## orthorhombic ZnSiN2 (Pna21), C on N's site, site 4a at 0.11 0.15 0.41
r²SCAN with HSE06 band edges results
zero-phonon line for electron capture in charge state 0: 2.99 eV
relaxation energy for electron capture in charge state 0: 0.61 eV
avg. phonon energy (e⁻ capture at q = 0): 77 meV
lower limit of the Huang-Rhys parameter for electron capture at q = 0: 8.0
classical ΔEb for nonradiative electron capture at charge 0: 2.30 eV
vertical emission energy for radiative electron capture by the 0 state: 2.38 eV

## F₆HfLi₂ (P3̄1m), Eu replacing Li (Eu(Li))
r²SCAN with HSE06 band edges results
no-phonon line energy for hole trapping by the defect in charge state +1: 4.98 eV
relaxation energy for hole capture in charge state +1: 1.45 eV
mean energy of the phonons coupled to hole capture by a centre of charge +1: 59 meV
Huang–Rhys factor S (lower bound, hole capture, q = +1): 24.8
classical hole capture barrier from the configuration coordinate diagram (initial charge +1): 2.13 eV
emission peak energy for radiative hole capture in charge state +1: 3.52 eV

## C₂CaN₂S₂ (C2/c), P replacing S (P(S))
r²SCAN with HSE06 band edges results
zero-phonon line for electron capture in charge state 0: 2.44 eV
relaxation energy for electron capture in charge state 0: 0.61 eV
avg. phonon energy (e⁻ capture at q = 0): 102 meV
lower limit of the Huang-Rhys parameter for electron capture at q = 0: 6.0
classical ΔEb for nonradiative electron capture at charge 0: 1.36 eV
vertical emission energy for radiative electron capture by the 0 state: 1.82 eV

## wolframite-type GaO₄Ta, Ti replacing Ta (Ti(Ta))
r²SCAN with HSE06 band edges results
remark: further charges may be stable
zero-phonon line for electron capture in charge state 0: 3.99 eV
relaxation energy for electron capture in charge state 0: 1.26 eV
avg. phonon energy (e⁻ capture at q = 0): 54 meV
lower limit of the Huang-Rhys parameter for electron capture at q = 0: 23.4
classical ΔEb for nonradiative electron capture at charge 0: 1.47 eV
vertical emission energy for radiative electron capture by the 0 state: 2.73 eV

## BO₃SbSr₃ (P6₃/mmc), Be replacing B (Be(B))
r²SCAN with HSE06 band edges results
remark: further charges may be stable
zero-phonon line for electron capture in charge state 0: 2.29 eV
relaxation energy for electron capture in charge state 0: 0.36 eV
avg. phonon energy (e⁻ capture at q = 0): 36 meV
lower limit of the Huang-Rhys parameter for electron capture at q = 0: 10.0
classical ΔEb for nonradiative electron capture at charge 0: 2.56 eV
vertical emission energy for radiative electron capture by the 0 state: 1.93 eV

## ordered Mg₀.₅Zn₀.₅Se (I4̄2d), Li replacing Zn (Li(Zn))
r²SCAN+rVV10 with HSE06 band edges results
remark: further charges may be stable
zero-phonon line for electron capture in charge state 0: 2.45 eV
relaxation energy for electron capture in charge state 0: 0.60 eV
avg. phonon energy (e⁻ capture at q = 0): 28 meV
lower limit of the Huang-Rhys parameter for electron capture at q = 0: 21.9
classical ΔEb for nonradiative electron capture at charge 0: 1.42 eV
vertical emission energy for radiative electron capture by the 0 state: 1.85 eV

## MgP₄ (P2₁/c), P vacancy defect (v(P)), site 4e at 0.4 0.61 0.1
r²SCAN with HSE06 band edges results
no-phonon line energy for hole trapping by the defect in charge state 0: 0.63 eV
classical hole capture barrier from the configuration coordinate diagram (initial charge 0): 0.01 eV

## CuMgO₄V (Cmcm), Al replacing Mg (Al(Mg))
r²SCAN with HSE06 band edges results
remark: further charges may be stable
no-phonon line energy for hole trapping by the defect in charge state 0: 1.95 eV
relaxation energy for hole capture in charge state 0: 0.41 eV
mean energy of the phonons coupled to hole capture by a centre of charge 0: 79 meV
Huang–Rhys factor S (lower bound, hole capture, q = 0): 5.2
classical hole capture barrier from the configuration coordinate diagram (initial charge 0): 1.42 eV
emission peak energy for radiative hole capture in charge state 0: 1.53 eV

## Ba₄O₁₀Zr₃ (I4/mmm), O self-interstitial (Oᵢ)
r²SCAN with HSE06 band edges results
remark: further charges may be stable
zero-phonon line for electron capture in charge state -1: 2.64 eV
relaxation energy for electron capture in charge state -1: 2.29 eV

## strontianite (SrCO3) (Pnma), F on O's site, site 4c at 0.1 0.25 0.59
r²SCAN with HSE06 band edges results
remark: further charges may be stable
no-phonon line energy for hole trapping by the defect in charge state 0: 3.37 eV
relaxation energy for hole capture in charge state 0: 2.91 eV
mean energy of the phonons coupled to hole capture by a centre of charge 0: 60 meV
Huang–Rhys factor S (lower bound, hole capture, q = 0): 48.4
classical hole capture barrier from the configuration coordinate diagram (initial charge 0): 0.02 eV

## CN₄Si₂ (Aea2), S replacing N (S(N)), site 8b at 0.03 0.09 0.06
r²SCAN with HSE06 band edges results
zero-phonon line for electron capture in charge state +1: 3.15 eV
relaxation energy for electron capture in charge state +1: 1.41 eV
avg. phonon energy (e⁻ capture at q = +1): 102 meV
lower limit of the Huang-Rhys parameter for electron capture at q = +1: 13.9
classical ΔEb for nonradiative electron capture at charge +1: 0.54 eV
vertical emission energy for radiative electron capture by the +1 state: 1.74 eV

## Ba₂GaInO₅ (Imma), Ga antisite on the In site (Ga(In))
r²SCAN with HSE06 band edges results
zero-phonon line for electron capture in charge state +1: 2.63 eV
relaxation energy for electron capture in charge state +1: 1.02 eV
avg. phonon energy (e⁻ capture at q = +1): 47 meV
lower limit of the Huang-Rhys parameter for electron capture at q = +1: 21.8
classical ΔEb for nonradiative electron capture at charge +1: 0.63 eV
vertical emission energy for radiative electron capture by the +1 state: 1.61 eV

## α-quartz O₂Si, Pt interstitial (Ptᵢ)
DD-RSH-CAM results
remark: further charges may be stable
no-phonon line energy for hole trapping by the defect in charge state 0: 6.18 eV
emission peak energy for radiative hole capture in charge state 0: 4.36 eV
photoluminescence linewidth at room temperature for recombination of a valence-band hole with the defect in charge state 0: 0.87 eV

## ordered Ga₀.₈₇₅Al₀.₁₂₅As (F4̄3m), As antisite on the Al site (As(Al))
HSE results
remark: further charges may be stable
zero-phonon line for electron capture in charge state +2: 0.93 eV
relaxation energy for electron capture in charge state +2: 0.18 eV
avg. phonon energy (e⁻ capture at q = +2): 25 meV
lower limit of the Huang-Rhys parameter for electron capture at q = +2: 7.0
classical ΔEb for nonradiative electron capture at charge +2: 0.81 eV
vertical emission energy for radiative electron capture by the +2 state: 0.75 eV

## Cu3In2GaSe6 (C2), Ni on Cu's site, site 4c at 0.17 0.5 0.33
r²SCAN with HSE06 band edges results
no-phonon line energy for hole trapping by the defect in charge state 0: 0.66 eV
relaxation energy for hole capture in charge state 0: 0.08 eV
emission peak energy for radiative hole capture in charge state 0: 0.58 eV
photoluminescence linewidth at room temperature for recombination of a valence-band hole with the defect in charge state 0: 0.15 eV

## ferroelectric LiNbO₃ (R3c), Al replacing Li (Al(Li))
DD-RSH-CAM results
remark: further charges may be stable
no-phonon line energy for hole trapping by the defect in charge state +1: 4.96 eV
relaxation energy for hole capture in charge state +1: 0.87 eV
mean energy of the phonons coupled to hole capture by a centre of charge +1: 94 meV
Huang–Rhys factor S (lower bound, hole capture, q = +1): 9.2
classical hole capture barrier from the configuration coordinate diagram (initial charge +1): 4.85 eV
emission peak energy for radiative hole capture in charge state +1: 4.10 eV

## orpiment (As₂S₃), N replacing S (N(S)), site 4e at 0.39 0.62 0.9
r²SCAN+rVV10 with HSE06 band edges results
zero-phonon line for electron capture in charge state 0: 1.92 eV
relaxation energy for electron capture in charge state 0: 0.46 eV
avg. phonon energy (e⁻ capture at q = 0): 35 meV
lower limit of the Huang-Rhys parameter for electron capture at q = 0: 13.1
classical ΔEb for nonradiative electron capture at charge 0: 1.15 eV
vertical emission energy for radiative electron capture by the 0 state: 1.46 eV

## ordered In₀.₈₇₅Al₀.₁₂₅P (F4̄3m), O replacing P (O(P)), site 16e at 0.88 0.88 0.88
r²SCAN+rVV10 with HSE06 band edges results
no-phonon line energy for hole trapping by the defect in charge state 0: 1.19 eV
relaxation energy for hole capture in charge state 0: 0.12 eV
mean energy of the phonons coupled to hole capture by a centre of charge 0: 29 meV
Huang–Rhys factor S (lower bound, hole capture, q = 0): 4.0
classical hole capture barrier from the configuration coordinate diagram (initial charge 0): 2.46 eV
emission peak energy for radiative hole capture in charge state 0: 1.07 eV

## N₅Ta₃ (Cmcm), Cr replacing Ta (Cr(Ta)), site 8f at 0 0.13 0.56
r²SCAN with HSE06 band edges results
zero-phonon line for electron capture in charge state 0: 1.24 eV
relaxation energy for electron capture in charge state 0: 0.81 eV
avg. phonon energy (e⁻ capture at q = 0): 68 meV
classical ΔEb for nonradiative electron capture at charge 0: 0.06 eV

## Ba2YTaO6 (Fm-3m), Ta on Y's site
r²SCAN with HSE06 band edges results
remark: The perfect crystal gains by a distortion that a defect or a carrier set off in another calculation, so it is probably unstable at 0 K, and these numbers are for the undistorted form
no-phonon line energy for hole trapping by the defect in charge state +1: 4.60 eV
relaxation energy for hole capture in charge state +1: 1.15 eV
mean energy of the phonons coupled to hole capture by a centre of charge +1: 73 meV
Huang–Rhys factor S (lower bound, hole capture, q = +1): 15.7
classical hole capture barrier from the configuration coordinate diagram (initial charge +1): 2.58 eV
emission peak energy for radiative hole capture in charge state +1: 3.45 eV

## YAlF6 (Fm-3m), Zr on Y's site
r²SCAN with HSE06 band edges results
no-phonon line energy for hole trapping by the defect in charge state 0: 7.25 eV
relaxation energy for hole capture in charge state 0: 1.84 eV
mean energy of the phonons coupled to hole capture by a centre of charge 0: 70 meV
Huang–Rhys factor S (lower bound, hole capture, q = 0): 26.4
classical hole capture barrier from the configuration coordinate diagram (initial charge 0): 3.97 eV
emission peak energy for radiative hole capture in charge state 0: 5.41 eV

## alpha-BeO, N replacing O (N(O))
r²SCAN with HSE06 band edges results
zero-phonon line for electron capture in charge state 0: 6.74 eV
avg. phonon energy (e⁻ capture at q = 0): 108 meV
vertical emission energy for radiative electron capture by the 0 state: 5.28 eV

## HgCdTe2 (P-4m2), Fe on Cd's site
r²SCAN+rVV10 with HSE06 band edges results
zero-phonon line for electron capture in charge state +1: 0.41 eV
relaxation energy for electron capture in charge state +1: 0.12 eV
vertical emission energy for radiative electron capture by the +1 state: 0.29 eV
luminescence band width at room temperature for capture of an electron by the defect with charge +1: 0.19 eV

## TaTe4I (P-1), Ta vacancy
r²SCAN+rVV10 with HSE06 band edges results
remark: further charges may be stable
no-phonon line energy for hole trapping by the defect in charge state 0: 0.39 eV
relaxation energy for hole capture in charge state 0: 0.14 eV
mean energy of the phonons coupled to hole capture by a centre of charge 0: 12 meV
classical hole capture barrier from the configuration coordinate diagram (initial charge 0): 0.12 eV
emission peak energy for radiative hole capture in charge state 0: 0.25 eV
photoluminescence linewidth at room temperature for recombination of a valence-band hole with the defect in charge state 0: 0.20 eV